Q: What does r²SCAN+rVV10 give for Tm(NO3)3 (P21/c)?
A: The electron effective mass parallel to the layers is 2.9 mₑ, the electron density-of-states effective mass is 3.9 mₑ, the Nc at 300 K is 1.9e+20 cm⁻³, the energy offset of the second conduction band from the first is 0.06 eV, the valence-band hole effective mass is 10 mₑ and the in-plane hole effective mass m*h,∥ is 8.0 mₑ.

Q: What does r²SCAN+rVV10 give for Ca2(CN2)I2 (C2/m)?
A: The electron effective mass parallel to the layers is 0.88 mₑ, the electron density-of-states effective mass is 1.8 mₑ, the Nc at 300 K is 6e+19 cm⁻³, the energy offset of the second conduction band from the first is 0.10 eV, the valence-band hole effective mass is 0.95 mₑ and the in-plane hole effective mass m*h,∥ is 0.67 mₑ.

Task: estimate the r²SCAN+rVV10 result for USeI (Pmmn).
Answer: electron effective mass parallel to the layers 1.9 mₑ, electron density-of-states effective mass 3.8 mₑ, Nc at 300 K 1.9e+20 cm⁻³, energy offset of the next same-spin conduction band 0.00 eV, density of states effective mass of holes 23 mₑ and NV (300 K) 2.8e+21 cm⁻³

Task: estimate the r²SCAN+rVV10 result for indium tantalum bromide (In2TaBr6) (P-1).
Answer: electron effective mass parallel to the layers 1.8 mₑ, electron density-of-states effective mass 4.3 mₑ, Nc at 300 K 2.2e+20 cm⁻³, energy offset of the next same-spin conduction band 0.00 eV, valence-band hole effective mass 4.2 mₑ and in-plane hole effective mass m*h,∥ 3.4 mₑ

Q: What does r²SCAN+rVV10 give for gallium selenide (GaSe2) (P-1)?
A: The electron effective mass parallel to the layers is 0.43 mₑ, the electron density-of-states effective mass is 1.5 mₑ, the Nc at 300 K is 4.7e+19 cm⁻³, the energy offset of the second conduction band from the first is 0.35 eV, the valence-band hole effective mass is 2.3 mₑ and the in-plane hole effective mass m*h,∥ is 1.9 mₑ.

Task: estimate the r²SCAN+rVV10 result for CrS6F2 (C2/m).
Answer: electron effective mass parallel to the layers 2.4 mₑ, electron density-of-states effective mass 3.3 mₑ, Nc at 300 K 1.5e+20 cm⁻³, energy offset of the next same-spin conduction band 0.16 eV, valence-band hole effective mass 1.9 mₑ and in-plane hole effective mass m*h,∥ 1.4 mₑ

Task: estimate the r²SCAN+rVV10 result for Sn4SI6 (C2/m).
Answer: electron effective mass parallel to the layers 0.40 mₑ, electron density-of-states effective mass 0.62 mₑ, Nc at 300 K 1.2e+19 cm⁻³, energy offset of the second conduction band from the first 0.50 eV, valence-band hole effective mass 0.92 mₑ and in-plane hole effective mass m*h,∥ 0.85 mₑ